Cl6InLiTl2 (I4/m, #87) / r2SCAN+rVV10 / total magnetic moment 0.00 μB per formula unit
Ba7Nb3O15 (P1, #1) / r2SCAN meta-GGA / net magnetic moment 1.0 μB/formula unit